formula & space group & functional & remark & relative total energy (Pna21 phase taken as zero) [meV/atom] \\
\hline
CdTiO3 & Pnma & DFT (LDA) & doubtful: it includes the strain energy of another functional's geometry & 0.12 \\